Mg3Li2Si2 (space group P2/m, #10); DFT-r2SCAN; magnetic moment 0.00 μB per formula unit
CrGe2F6 (space group P-1, #2); r2SCAN+rVV10 (remark: another spin order may be lower); magnetic moment 4.00 μB per formula unit
CaRuO4 (space group I41/a); r2SCAN0; magnetic moment 0.00 μB per formula unit
BiPtAc (space group R3m, #160); r2SCAN+rVV10; magnetic moment 0.00 μB per formula unit
half-Heusler IrZrAs; DFT-r2SCAN; magnetic moment 0.00 μB per formula unit
Cu4Co3 (space group R-3m, #166); DFT (LDA) (remark: another spin order may be lower); magnetic moment 4.14 μB per formula unit
Co3Fe5P4 (space group Pm, #6); DFT-r2SCAN; magnetic moment 9.59 μB per formula unit
In2AsP (space group P-4m2, #115); r2SCAN+rVV10; magnetic moment 0.00 μB per formula unit
Pt2FeW (space group I4/mmm, #139); vdW-DF-C09; magnetic moment 2.01 μB per formula unit
CoTaGe (space group F-43m, #216); r2SCAN+rVV10; magnetic moment 0.00 μB per formula unit
FeMn3Ge4 (space group R3, #146); LAK; magnetic moment 9.64 μB per formula unit
α-bismuth(I) iodide; HSE06+D3; magnetic moment 0.00 μB per formula unit
K3I2Br (space group P-3m1); r2SCAN+rVV10; magnetic moment 0.00 μB per formula unit
Al2Ga2Mn3 (space group C2/m, #12); N12 (remark: other calculations of this phase find no net moment); magnetic moment 6.85 μB per formula unit
CoPt2Ni (space group P2/m); DFT-r2SCAN (remark: another spin order may be lower); magnetic moment 3.41 μB per formula unit
Be2RuV (space group I4/mmm, #139); DFT-r2SCAN; magnetic moment 0.00 μB per formula unit
InRh2Sb (space group Fm-3m, #225); DFT-r2SCAN; magnetic moment 0.00 μB per formula unit
VNbLiF6 (space group P42nm, #102); r2SCAN+U; magnetic moment 0.00 μB per formula unit
Ga5Co8Fe3 (space group R-3m, #166); DFT-r2SCAN; magnetic moment 0.00 μB per formula unit
MnAs2O6 (space group P-31m, #162); r2SCAN+U; magnetic moment 0.00 μB per formula unit
CuNi (space group Pm-3m, #221); DFT-PBE; magnetic moment 0.17 μB per formula unit
InTi4C3 (space group P63/mmc, #194); DFT-r2SCAN; magnetic moment 0.00 μB per formula unit
IrRh2Co5 (space group C2221); DFT-PBEsol (remark: another spin order may be lower); magnetic moment 8.18 μB per formula unit
KNi(N2HS2)(CN)2 (space group P21/c); r2SCAN+rVV10; magnetic moment 0.00 μB per formula unit